DFT results

Within r2SCAN, NaAlV₂O₇ (P2₁/c) is found to have a crystal density of 2.92 g/cm³, an energy relative to competing phases of 44 meV per atom and an atomisation energy per atom of 5.73 eV/atom.
Pb4SiO4Br4 (P21/c) was studied in r2SCAN+rVV10, where its formation energy from the elements equals -1.64 eV/atom.
Within HSE06@PBE, ordered PbHf₀.₅Zr₀.₅O₃ (P4/mmm) is found to have a theoretical min. direct gap of 3.513 eV.
TlInF₆ (R3̄) was studied in r2SCAN+rVV10, where its volume per atom equals 14.4 Å^3/atom.
beta-NaFeO₂ was studied in PBE0, where its theoretical smallest direct gap equals 5.46 eV and its crystal density equals 3.38 g/cm³. Experiment gives it a density of 3.36 g/cm³ (β, orthorhombic, calculated from X-ray cell).
V₃Sb (Pm3̄n) (in the unit cell of Nb₃Sb) was studied in PBE, where its lowest q = 0 optical phonon frequency ν_opt (minus sign if imaginary) equals -70.71 cm⁻¹.
Pb₆Mg₂Ge₁₁O₃₀ (R3̄) was studied in r2SCAN+rVV10, where its bulk modulus K equals 54 GPa.
Within PBE, CeYAl₂O₆ (Pmc2₁) is found to have a formation energy from the elements of -3.22 eV/atom.
Within PBE, the Σ11(113) boundary in Al decorated with both Co and Pt is found to have a GB energy of -0.249 J m-2, an interfacial work of separation of 1.84 J m-2, a segregation energy of the most weakly bound segregant of -0.555 eV and an eGB of 0.592 Å.
Within r2SCAN+rVV10, from the optical spectrum, CaY₂Te₃ (P3̄m1) is found to have a plasma frequency ωp of the free electrons of 3.10 eV.
Within r2SCAN, Li₆Sb₄S₉ (C2/m) is found to have a magnetization M of 0.00 μB/atom.
KNb₃S₆ (P2₁/m) (wavelength: 555, thickness: 200) was studied in PBEsol, where its minimum plasma frequency over polarization directions equals 0.05 eV, its Ep,mid/Ep,max of the three principal plasma energies equals 0.90, its reflectance R at λ = 555 nm equals 25 %, its Q_LSP (−ε′/ε″) at 555 nm equals 0.00, its lightness L* equals 57 and its CIELAB a* equals -2.
BaNb₂O₆ (Pbcn) was studied in r2SCAN+rVV10, where its magnetization M equals 0.00 μB/atom.
α-Ti (-3.6% (0001) biaxial strain, out-of-plane dimension fixed) was studied in spline MEAM (force field), where its ΔE vs. the undeformed cell equals 45.45 meV per atom and its average of the two in-plane principal stresses (tension taken as positive) equals -12.95 GPa.
Within PW91, MgPbSe₂ (R3̄m) is found to have a theoretical electronic band gap of 0.79 eV.
LuTeCl (C2/m) was studied in vdW-DF-cx, where its energy cost of exfoliation per unit area (ΔE_exf) equals 15.4 meV/Å².
Ca₃CdO₄ (Pm3̄m) was studied in PBEsol, where its transverse sound velocity vt of the polycrystalline aggregate equals 4.005 km/s and its Debye characteristic temperature from elastic data equals 556.7 K.
Within r2SCAN, Ca₃Rh₂O₆ (C2/m) is found to have a crystal density of 5.09 g/cm³, an energy relative to competing phases of 74 meV per atom and an atomisation energy per atom of 5.26 eV/atom.
Within r2SCAN, ScPtGa (Pnma) is found to have a formation energy from the elements of -1.15 eV/atom.
Within HSE06, vaterite-type YBO3 (C2/c) is found to have a magnetization M of 0.00 μB/atom.
Within r2SCAN, HfOClF (P4₂/mmc) is found to have a crystal density of 5.06 g/cm³ and an atomisation energy per atom of 5.99 eV/atom.
Within phonons alone in r2SCAN, at 300 K, ScBeAlSi2 (P3m1) is found to have a r2SCAN electron mean free path at 300 K of 14.4 nm.
Within LDA, delafossite CuInO₂ (pressure: 6 GPa) is found to have a lowest q = 0 optical phonon frequency ν_opt (minus sign if imaginary) of 118.6 cm⁻¹.
Within r2SCAN+U, Cs₂FeO(PO₄) (P2₁/m) is found to have a crystal density of 4.09 g/cm³ and an energy relative to competing phases of -1 meV per atom.